* Ga4Sb3As (space group I-42m, no. 121), Ce atom occupying a Ga lattice site (Ce_Ga), under the most favorable growth conditions for the defect: r²SCAN+rVV10 with HSE06 band edges formation energy with Fermi level in mid gap 2.70 eV
* Sr3AgAl3Ge2 (space group P-62m, no. 189): DFT-r2SCAN resistivity times mean free path along worst axis 46.4 ×10⁻¹⁶ Ω m²